DFT results

[r2SCAN+D3(BJ)] rhombohedral yttrium monochloride [R-3m, No. 166]: unit cell volume (hexagonal axes) = 335.5 Å³, number of atoms in the cell = 12, volume per atom = 27.96 Å³
[DFT-r2SCAN] orthorhombic rhenium iridium boride Re2IrB6 [Cmcm, No. 63]: unit-cell volume (36 atoms) = 328.3 Å³
[DFT-r2SCAN] rhombohedral iron cobalt germanide FeCoGe2 [R3m, No. 160]: volume of the unit cell (hexagonal axes) = 916.2 Å³, number of formula units Z = 15
[DFT-r2SCAN] orthorhombic nickel rhodium telluride NiRh2Te2 [Ibam, No. 72]: unit cell volume (Z = 4) = 347.4 Å³
[DFT-r2SCAN] orthorhombic Ca2SiGeO6 [Pmc21, No. 26]: volume of the conventional unit cell (20 atoms) = 255.6 Å³, volume per atom = 12.78 Å³
[DFT-r2SCAN] CdY2ScN [P4/mmm]: unit cell volume (5 atoms) = 104.3 Å³, volume per atom = 20.87 Å³
[HISS] A15 V3Ga [Pm-3n]: volume of the conventional unit cell (8 atoms) = 105.1 Å³, volume per atom = 13.13 Å³
[PET-OMAD-S (machine-learned potential)] rhombohedral Mg6P3As [R-3m, No. 166]: unit cell volume (hexagonal axes) = 654.0 Å³, number of formula units Z = 3
[DFT-r2SCAN] tetragonal YMnGa6 intermetallic [P4/mmm, No. 123]: cell volume V (8 atoms) = 144.4 Å³
[HSEsol] Y2Ag2Ga [Cmmm]: volume of the conventional unit cell (10 atoms) = 217.7 Å³
[DFT-HSE06] orthorhombic BaCd2AgZn intermetallic [Fmm2, No. 42]: cell volume V = 530.0 Å³, number of formula units Z = 4
[DFT-HSE06] NiAs-type palladium monotelluride: unit cell volume = 85.29 Å³, number of formula units Z = 2
[MACE-MPA-0 (machine-learned potential)] half-Heusler ZrPdSn: conventional cell volume (Z = 4) = 261.1 Å³, volume per atom = 21.76 Å³
[MACE-MPA-0 (machine-learned potential)] monoclinic barium copper oxide BaCu2O3 [P2/m, No. 10]: cell volume V = 93.23 Å³, number of formula units Z = 1
[DFT-r2SCAN] tetragonal MgNaAgSnS4 [I-4, No. 82]: unit cell volume = 398.5 Å³, number of formula units Z = 2
[DFT-r2SCAN] Zr4PdAg [Cmmm]: unit cell volume (Z = 2) = 247.9 Å³
[DFT-r2SCAN] orthorhombic Co7Ni2 intermetallic [Cmcm, No. 63]: volume of the unit cell (Z = 4) = 381.6 Å³, volume per atom = 10.60 Å³
[DFT (LDA)] trigonal scandium indium yttrium nitride Sc3In2YN6 [P-3m1, No. 164]: conventional cell volume (Z = 1) = 142.5 Å³, volume per atom = 11.88 Å³
[SevenNet-l3i5 (machine-learned potential)] orthorhombic NiPtAgCuAl4 [Pmm2, No. 25]: cell volume (Z = 1) = 116.4 Å³
[DFT-PBE] Si3GeSn2 [Imm2]: cell volume V (Z = 2) = 311.0 Å³, volume per atom = 25.92 Å³
[PET-MAD-S 1.6 (machine-learned potential)] monoclinic ordered Sn0.5Ge0.5 [Cm, No. 8]: cell volume = 467.6 Å³, number of atoms in the cell = 16
[DFT-PBEsol] rhombohedral palladium tin selenide Pd3Sn2Se2 [R-3m, No. 166]: unit-cell volume (hexagonal axes) = 412.2 Å³, number of atoms in the cell = 21
[MACE-MPA-0 (machine-learned potential)] orthorhombic barium magnesium oxide BaMg2O3 [Immm, No. 71]: cell volume V = 163.8 Å³, number of atoms in the cell = 12
[DFT-r2SCAN] monoclinic V3Rh2 intermetallic [C2/c, No. 15]: unit-cell volume = 269.7 Å³, number of atoms in the cell = 20